First-principles data

PBE gives tetragonal cesium lutetium titanium oxide (CsLuTi<sub>2</sub>O<sub>6</sub>) [No. 123] a cell volume V (Z = 1) of 123.3 Å³.
r²SCAN gives hexagonal tantalum molybdenum nitride (TaMoN<sub>2</sub>) [No. 187] a volume of the unit cell of 82.88 Å³, a number of atoms in the cell of 8 and a volume per atom of 10.36 Å³.
r²SCAN predicts that hexagonal titanium gold tin nitride (Ti<sub>4</sub>AuSnN<sub>2</sub>) [No. 187] has a volume of the unit cell of 110.4 Å³, a number of formula units Z of 1 and a volume per atom of 13.80 Å³.
r2SCAN+rVV10 predicts that cubic Na<sub>3</sub>TlBr<sub>3</sub>Cl [No. 221] has a conventional cell volume of 230.7 Å³ and a number of atoms in the cell of 8.
r²SCAN predicts that rhombohedral intermetallic Pd<sub>4</sub>Au<sub>3</sub> [No. 166] has a volume of the unit cell (hexagonal axes, Z = 3) of 337.9 Å³ and a volume per atom of 16.09 Å³.
r2SCAN+D4 gives Sb2S3 [P21/m] a unit cell volume (Z = 2) of 252.9 Å³.
r2SCANh gives tetragonal NaCu<sub>2</sub>PSe<sub>4</sub> [No. 121] a unit cell volume (Z = 2) of 356.6 Å³.
r²SCAN predicts that orthorhombic TeO<sub>3</sub> [No. 62] has a volume of the unit cell of 187.7 Å³ and a number of formula units Z of 4.
r²SCAN predicts that orthorhombic yttrium scandium sulfide (YScS<sub>3</sub>) [No. 62] has a volume of the unit cell (Z = 4) of 426.0 Å³ and a volume per atom of 21.30 Å³.
r²SCAN predicts that BaBeAsH [P3m1] has a cell volume V of 74.08 Å³ and a number of atoms in the cell of 4.
rVV10 gives WTi2S2Se4 [Cm] a unit cell volume of 379.1 Å³, a number of formula units Z of 2 and a volume per atom of 21.06 Å³.
PBEsol gives CsCl-type AuLi [Pm-3m] a cell volume V (2 atoms) of 29.21 Å³.
PBE predicts that rhombohedral potassium silver copper oxide (KAgCu<sub>6</sub>O<sub>4</sub>) [No. 166] has a volume of the unit cell (hexagonal axes) of 587.5 Å³ and a number of formula units Z of 3.
MACE-MPA-0 (machine-learned potential) gives cubic cadmium hafnium oxide (Cd<sub>6</sub>HfO<sub>8</sub>) [No. 225] a unit cell volume (60 atoms) of 864.5 Å³.
r²SCAN gives hcp FeH a unit cell volume of 27.24 Å³ and a number of formula units Z of 2.
r²SCAN predicts that monoclinic ordered Sc<sub>0.8</sub>Al<sub>0.2</sub>N [No. 12] has a conventional cell volume (20 atoms) of 216.0 Å³ and a volume per atom of 10.80 Å³.
r²SCAN gives rhombohedral CuSbF<sub>6</sub> [No. 148] a conventional cell volume (hexagonal axes, 24 atoms) of 357.4 Å³ and a volume per atom of 14.89 Å³.
MACE-MPA-0+D3(BJ) (machine-learned potential) predicts that trigonal vanadium hafnium platinum sulfide (VHf<sub>2</sub>Pt<sub>2</sub>S<sub>10</sub>) [No. 164] has a volume of the conventional unit cell of 286.9 Å³, a number of formula units Z of 1 and a volume per atom of 19.13 Å³.
PBEsol predicts that orthorhombic intermetallic Nb<sub>3</sub>Ni<sub>2</sub>Al<sub>7</sub> [No. 69] has a volume of the conventional unit cell (48 atoms) of 718.0 Å³.
r²SCAN predicts that orthorhombic intermetallic HfFeGa<sub>2</sub> [No. 63] has a cell volume of 247.7 Å³ and a number of formula units Z of 4.
GFN1-xTB (tight binding) gives tetragonal ordered GaSb<sub>0.2</sub>As<sub>0.8</sub> [No. 82] a unit cell volume (20 atoms) of 500.0 Å³ and a volume per atom of 25.00 Å³.
PBE predicts that orthorhombic intermetallic Au<sub>5</sub>CuSn<sub>2</sub> [No. 25] has a cell volume of 154.8 Å³ and a number of atoms in the cell of 8.
SOGGA11 predicts that L12 Ni<sub>3</sub>Sn [No. 221] has a volume of the unit cell (4 atoms) of 55.67 Å³.
PBEsol predicts that ScHfPd4Si2 [Amm2] has a unit-cell volume (16 atoms) of 248.7 Å³.
SevenNet-0 (machine-learned potential) predicts that hexagonal Y<sub>2</sub>O<sub>3</sub> [No. 164] has a unit-cell volume (Z = 1) of 69.58 Å³.
r²SCAN predicts that orthorhombic cobalt palladium silicide (CoPd<sub>5</sub>Si<sub>2</sub>) [No. 31] has a volume of the unit cell of 227.5 Å³ and a number of formula units Z of 2.
r2SCAN+rVV10 gives hexagonal intermetallic K<sub>2</sub>Pt<sub>3</sub> [No. 194] a cell volume of 240.6 Å³ and a number of formula units Z of 2.
r2SCAN+D3(BJ) predicts that monoclinic TiSn<sub>3</sub>S<sub>7</sub>Se [No. 6] has a unit-cell volume (12 atoms) of 271.1 Å³.
r²SCAN predicts that tetragonal thorium osmium germanide (ThOs<sub>2</sub>Ge<sub>2</sub>) [No. 139] has a cell volume V of 183.9 Å³ and a number of atoms in the cell of 10.
r²SCAN predicts that wurtzite MnO [No. 186] has a unit cell volume (Z = 2) of 51.40 Å³.
TPSS gives Ti [Fm-3m] a unit cell volume (4 atoms) of 67.93 Å³.
r2SCAN+rVV10 predicts that Cs5I4Br [P4/mmm] has a conventional cell volume of 450.5 Å³ and a number of formula units Z of 1.